With LDA, we obtain for NaCl-type CdS a volume of the unit cell of 151.7 Å³ and a number of formula units Z of 4. With LDA, we obtain for Sn3C2Ge (space group P3m1) a volume of the unit cell of 234.8 Å³ and a number of formula units Z of 2. Calculations on Rh7In (space group Fm-3m) with PET-OMat-S (machine-learned potential) yield a volume of the unit cell of 470.4 Å³ and a number of formula units Z of 4. Calculations on LiAcZrO4 (space group P4/nmm) with r2SCAN yield a volume of the unit cell of 201.0 Å³, a number of atoms in the cell of 14 and a volume per atom of 14.36 Å³. With r2SCAN, we obtain for ZnSbP (space group P41212) a volume of the unit cell of 607.0 Å³ and a number of formula units Z of 8. Calculations on CsCN (space group R3m) with r2SCAN+rVV10 yield a volume of the unit cell (hexagonal axes) of 219.0 Å³, a number of formula units Z of 3 and a volume per atom of 24.33 Å³. Calculations on BaZn2H6 (space group C2/m) with r2SCAN yield a volume of the unit cell (18 atoms) of 225.0 Å³. With PBEsol, we obtain for Ge3Si5 (space group Fmm2) a volume of the unit cell of 670.0 Å³, a number of formula units Z of 4 and a volume per atom of 20.94 Å³. With PBEsol, we obtain for Mo3CP2 (space group R32) a volume of the unit cell (hexagonal axes) of 231.0 Å³ and a number of formula units Z of 3. With rigid-ion Morse (force field), we obtain for MnCr2O4 (space group I41md) (remark: doubtful) a volume of the unit cell of 308.0 Å³, a number of formula units Z of 4 and a volume per atom of 11.00 Å³. With r2SCAN, we obtain for EuGaGe (space group P-3m1) a volume of the unit cell of 139.3 Å³ and a number of formula units Z of 2. With HSE06, we obtain for CsNdS2 (space group P63/mmc) a volume of the unit cell of 249.2 Å³, a number of atoms in the cell of 8 and a volume per atom of 31.15 Å³.